Calculated properties

Compound  Space group  Functional  Remark  Total spin moment [μB/formula unit]
rhombohedral FeMn₂Te₃  R32  WC  another spin order may be lower  9.55